When LiPdAu intermetallic (No. 74) (1 + 1 superlattice) is calculated with PBEsol+DMFT, the γ_el is 2.364 mJ/(mol K²).
When zirconium nitride (Zr₃N₄) (No. 12) is calculated with PBEsol, the minimum optical phonon frequency ω_min at the Γ point (imaginary modes negative) is 119.6 cm-1, the isotropically averaged linear thermal expansion coefficient (TEC) at room temperature is 6.387 ppm/K, the Grüneisen γ(300 K) is 1.588, the heat capacity at room temperature under constant pressure is 133.49 J/(mol K) and the standard entropy at 298.15 K is 126.35 J/(mol K).
We ran r2SCAN on Ag₃Sn with Pt substituted for 4 of the 18 Ag atoms and Ga for 2 of the 6 Sn atoms (remark: it fails the test of stability) and found that its volume change relative to the constituent elements is -6.04 %, its energy of formation ΔE_f is -0.139 eV/atom and its energy relative to competing phases is 0.11 eV/atom.
When amorphous Mo₀.₅₄Ti₀.₁W₀.₀₆B₀.₃ is calculated with r2SCAN (remark: a learned potential made the glass), the phonon contribution to the entropy at room temperature is 2.97 k_B per atom and the ZPE is 53.2 meV per atom.
We ran PBEsol+DMFT on Mn₄Al intermetallic (No. 87) and found that its γ_el is 28.195 mJ/(mol K²).
We ran r2SCAN on Ni2Si (Pmmn) and found that its hull distance is 51 meV per atom, its E_coh is 5.14 eV atom⁻¹, its N(E_F) is 0.36 per eV per atom, its unrenormalized Sommerfeld coefficient γ_0 is 2.52 mJ/(mol K²) and its density ρ is 7.47 g/cc. Experimentally, Ni2Si (Pnma) has a density of 7.4 g/cm³ (300 K).
When Zr2VIn3 (R-3m) is calculated with PBEsol+DMFT, the γ_el is 35.952 mJ/(mol K²).
When chromium manganese silicide (Cr₅MnSi₂) (No. 115) is calculated with r2SCAN, the hull distance is 41 meV per atom, the E_coh is 3.90 eV atom⁻¹, the N(E_F) is 0.64 per eV per atom, the unrenormalized Sommerfeld coefficient γ_0 is 12.00 mJ/(mol K²) and the density ρ is 6.66 g/cc.
We ran r2SCAN on vanadium cobalt arsenide (VCoAs) (No. 62) and found that its S_vib(50 K) is 3.0 J/(mol K), its S_vib(100 K) is 17.4 J/(mol K), its S_vib(200 K) is 51.0 J/(mol K), its S_vib(298 K) is 76.8 J/(mol K), its S_vib(600 K) is 126.3 J/(mol K) and its S_vib(1000 K) is 163.8 J/(mol K).
We ran r2SCAN on Ag₂AuZnGa intermetallic (No. 11) and found that its hull distance is 72 meV per atom, its E_coh is 2.75 eV atom⁻¹, its N(E_F) is 0.27 per eV per atom, its unrenormalized Sommerfeld coefficient γ_0 is 3.20 mJ/(mol K²), its density ρ is 11.09 g/cc and its energy of formation including the spin-orbit interaction is -0.063 eV atom⁻¹.
We ran r2SCAN on Zr₅Al intermetallic (No. 189) and found that its hull distance is 67 meV per atom, its E_coh is 5.48 eV atom⁻¹, its N(E_F) is 0.71 per eV per atom, its unrenormalized Sommerfeld coefficient γ_0 is 10.08 mJ/(mol K²) and its density ρ is 6.05 g/cc.
When yttrium manganese phosphide (Y₂Mn₁₂P₇) (No. 174) is calculated with r2SCAN, the hull distance is 0.0 meV per atom, the E_coh is 4.13 eV atom⁻¹, the N(E_F) is 0.53 per eV per atom, the unrenormalized Sommerfeld coefficient γ_0 is 26.2 mJ/(mol K²) and the density ρ is 5.90 g/cc.
We ran r2SCAN on Rh2Ga13 (P-1) and found that its hull distance is 92 meV per atom, its E_coh is 3.35 eV atom⁻¹, its N(E_F) is 0.23 per eV per atom, its unrenormalized Sommerfeld coefficient γ_0 is 8.2 mJ/(mol K²) and its density ρ is 7.09 g/cc.
We ran r²SCAN+rVV10 on amorphous In₀.₄₉Sn₀.₃₇Si₀.₁₄O₁.₇₅ (remark: a learned potential made the glass) and found that its phonon contribution to the entropy at room temperature is 2.42 k_B per atom and its ZPE is 70.3 meV per atom.
We ran r²SCAN+U on rutile CrO₂ (No. 136) and found that its hull distance is 0.0 meV per atom, its N(E_F) is 0.14 per eV per atom, its unrenormalized Sommerfeld coefficient γ_0 is 0.96 mJ/(mol K²) and its density ρ is 4.90 g/cc. Experimentally, CrO2 (P42/mnm) has a Sommerfeld coefficient of 2.499 mJ/(mol K²) (fit including T^3/2 magnon term, specific heat) and a density of 4.89 g/cm³ (rutile, X-ray density).
We ran r2SCAN on B3 MgS and found that its isotropically averaged linear thermal expansion coefficient (TEC) at room temperature is 5.260 ppm/K, its Grüneisen γ(300 K) is 0.602, its heat capacity at room temperature under constant pressure is 43.68 J/(mol K) and its standard entropy at 298.15 K is 49.80 J/(mol K). Measurements on MgS (Fm-3m) find a heat capacity of 45.58 J/(mol K) (298 K) and a standard entropy of 50 J/(mol K) (298 K). Measurements on MgS (cubic, Fm-3m) find a linear thermal expansion coefficient of 14.6 10⁻⁶/K.
We ran r2SCAN on Sr₂Zn₁₂Al₅ intermetallic (No. 166) and found that its hull distance is 45 meV per atom, its E_coh is 2.25 eV atom⁻¹, its N(E_F) is 0.23 per eV per atom, its unrenormalized Sommerfeld coefficient γ_0 is 10.5 mJ/(mol K²) and its density ρ is 5.63 g/cc.
We ran r2SCAN on bismuth magnesium oxide (BiMg₂O₄) (No. 227) and found that its hull distance is 59 meV per atom, its E_coh is 4.55 eV atom⁻¹, its N(E_F) is 0.05 per eV per atom, its unrenormalized Sommerfeld coefficient γ_0 is 0.77 mJ/(mol K²), its density ρ is 6.19 g/cc and its energy of formation including the spin-orbit interaction is -2.054 eV atom⁻¹.
We ran r2SCAN on La₂GaSn intermetallic (No. 11) and found that its hull distance is 24 meV per atom, its E_coh is 4.33 eV atom⁻¹, its N(E_F) is 0.44 per eV per atom, its unrenormalized Sommerfeld coefficient γ_0 is 4.12 mJ/(mol K²), its density ρ is 6.39 g/cc and its energy of formation including the spin-orbit interaction is -0.841 eV atom⁻¹.
We ran r2SCAN on Nb₃Mn₂Ga₃ intermetallic (No. 71) and found that its hull distance is 120 meV per atom, its E_coh is 4.52 eV atom⁻¹, its N(E_F) is 0.51 per eV per atom, its unrenormalized Sommerfeld coefficient γ_0 is 9.68 mJ/(mol K²) and its density ρ is 7.86 g/cc.
When La5Ag4 (C2/m) is calculated with r2SCAN, the hull distance is 41 meV per atom, the E_coh is 3.66 eV atom⁻¹, the N(E_F) is 0.96 per eV per atom, the unrenormalized Sommerfeld coefficient γ_0 is 20.43 mJ/(mol K²) and the density ρ is 6.85 g/cc.
We ran r²SCAN+rVV10 on potassium actinium protactinium sulfide (K₄Ac₃PaS₈) (No. 166) and found that its hull distance is 44 meV per atom, its E_coh is 4.97 eV atom⁻¹, its N(E_F) is 0.27 per eV per atom, its unrenormalized Sommerfeld coefficient γ_0 is 10.1 mJ/(mol K²), its density ρ is 4.65 g/cc and its energy of formation including the spin-orbit interaction is -2.046 eV atom⁻¹.
We ran PBEsol+DMFT on MoNi3Co2 (P-6m2) and found that its γ_el is 84.84 mJ/(mol K²).
We ran r2SCAN on Mg2GaSbO6 (R3) and found that its S_vib(50 K) is 4 J/(mol K), its S_vib(100 K) is 25 J/(mol K), its S_vib(200 K) is 89 J/(mol K), its S_vib(298 K) is 153 J/(mol K), its S_vib(600 K) is 299 J/(mol K) and its S_vib(1000 K) is 420 J/(mol K).
When YCo₂Ga₂ intermetallic (No. 129) is calculated with r2SCAN, the hull distance is 146 meV per atom, the E_coh is 4.17 eV atom⁻¹, the N(E_F) is 0.69 per eV per atom, the unrenormalized Sommerfeld coefficient γ_0 is 8.15 mJ/(mol K²) and the density ρ is 7.19 g/cc.
When rubidium nickel plutonium selenide (RbNiPu₂Se₄) (No. 63) is calculated with r²SCAN+rVV10, the hull distance is 29 meV per atom, the E_coh is 4.52 eV atom⁻¹, the N(E_F) is 0.35 per eV per atom, the unrenormalized Sommerfeld coefficient γ_0 is 6.48 mJ/(mol K²), the density ρ is 7.36 g/cc and the energy of formation including the spin-orbit interaction is -1.505 eV atom⁻¹.
We ran PBEsol+DMFT on Hf₂Mn₃Fe intermetallic (No. 166) and found that its γ_el is 48.456 mJ/(mol K²).
When the (101̄0) surface of NbCo₂ intermetallic (No. 194) (4.1 Å film) is calculated with PBEsol+DMFT, the γ_el is 16.425 mJ/(mol K²).
When sodium strontium platinum oxide (NaSr₃PtO₆) (No. 167) is calculated with r2SCAN, the hull distance is 0.0 meV per atom, the E_coh is 4.87 eV atom⁻¹, the N(E_F) is 0.42 per eV per atom, the unrenormalized Sommerfeld coefficient γ_0 is 10.9 mJ/(mol K²), the density ρ is 6.20 g/cc and the energy of formation including the spin-orbit interaction is -2.237 eV atom⁻¹.
When In4Bi (Cmce) is calculated with r²SCAN+rVV10, the E_coh is 2.61 eV atom⁻¹, the N(E_F) is 0.44 per eV per atom, the unrenormalized Sommerfeld coefficient γ_0 is 5.25 mJ/(mol K²), the density ρ is 7.69 g/cc and the energy of formation including the spin-orbit interaction is 0.028 eV atom⁻¹.
We ran PBEsol+DMFT on CaRuFeP2 (I-4m2) (on the lattice of SrRuFeP2) and found that its γ_el is 7.550 mJ/(mol K²).
When ScNi5Ga7 (Imm2) is calculated with r2SCAN, the hull distance is 54 meV per atom, the E_coh is 4.07 eV atom⁻¹, the N(E_F) is 0.39 per eV per atom, the unrenormalized Sommerfeld coefficient γ_0 is 12.0 mJ/(mol K²) and the density ρ is 7.86 g/cc.